First-principles data

Formula & System & Method & Solubility of the magnesium compound in the host [%] & Share of the host in the rock salt beside it [%] & Free energy to dissolve the first formula unit, beyond the entropy of mixing [meV] \\
\hline
wurtzite ZnSe & kelvin: 1200 & lattice Monte Carlo & 69.6 & 0.0 & 136 \\